Formula; Symmetry; Functional; Minimum platinum–zinc bond distance d_min [Å]; Minimum strontium–zinc bond distance d_min [Å]
Zn5Pt3Sr2; #72; r2SCAN; 2.51; 3.18